DFT results

| Crystal | Space group | Method | Theoretical energy gap for one spin direction [eV] |
|---|---|---|---|
| Ag3CrS4 | #121 | HSE06 | 2.65 |
| AgCl2F2Rb2 | #139 | HSE06 | 5.36 |